{"formula": "Mn5As (manganese arsenide)", "sg": "Cmmm", "xc": "MACE-MPA-0 (machine-learned potential)", "unit-cell volume [Å³]": 138.5, "number of formula units Z": 2}
{"formula": "Sc-Zn-In compound Sc2ZnIn", "sg": "Fm-3m", "xc": "PBEsol", "unit-cell volume (Z = 4) [Å³]": 317.0, "volume per atom [Å³]": 19.81}
{"formula": "Hf4TaC5 (hafnium tantalum carbide)", "sg": "I4/mmm", "xc": "MACE-MPA-0 (machine-learned potential)", "unit-cell volume [Å³]": 244.6, "number of atoms in the cell": 20}
{"formula": "YAg2Si2 (yttrium silver silicide)", "sg": "I4/mmm", "xc": "PET-OMat-S (machine-learned potential)", "unit-cell volume (10 atoms) [Å³]": 186.0, "volume per atom [Å³]": 18.60}
{"formula": "TiZr4Zn3", "sg": "P4/mmm", "xc": "PBEsol", "unit-cell volume [Å³]": 146.6, "number of formula units Z": 1}
{"formula": "ordered Ga0.5Al0.5N", "sg": "P3m1", "xc": "PET-OMat-S (machine-learned potential)", "unit-cell volume (16 atoms) [Å³]": 179.0, "volume per atom [Å³]": 11.18}
{"formula": "LiC2H", "sg": "P21/m", "xc": "r2SCAN+rVV10", "unit-cell volume [Å³]": 100.4, "number of formula units Z": 2}
{"formula": "YLuCuO2 (yttrium lutetium copper oxide)", "sg": "I4mm", "xc": "optPBE-vdW", "unit-cell volume [Å³]": 174.0, "number of atoms in the cell": 10, "volume per atom [Å³]": 17.40}
{"formula": "Zr2C", "sg": "Pnma", "xc": "GAM", "unit-cell volume [Å³]": 204.8, "number of atoms in the cell": 12}
{"formula": "CaAl2I8 (calcium aluminum iodide)", "sg": "C2/m", "xc": "r2SCAN+rVV10", "unit-cell volume [Å³]": 919.8, "number of atoms in the cell": 22}
{"formula": "SnPb2SSe2", "sg": "P-3m1", "xc": "MS1", "unit-cell volume (6 atoms) [Å³]": 166.6, "volume per atom [Å³]": 27.77}
{"formula": "Y-Hg-Ga compound YHg2Ga2", "sg": "I4/mmm", "xc": "r2SCAN", "unit-cell volume [Å³]": 217.5, "number of atoms in the cell": 10, "volume per atom [Å³]": 21.75}